Simulation summary

Crystal  Symmetry  Method  Result
Cd2PdRb2Cl8  C2/m  r²SCAN  volume of the conventional unit cell 699.3 Å³; number of atoms in the cell 26
GaFe4Ti5  P4/mmm  SevenNet-0 (machine-learned potential)  cell volume V (Z = 1) 136.1 Å³; volume per atom 13.61 Å³
Ir5CaSi3  Cmcm  r²SCAN  cell volume V 589.7 Å³; number of atoms in the cell 36; volume per atom 16.38 Å³
AsSeCl  P3m1  HSE06+D3  conventional cell volume (3 atoms) 72.81 Å³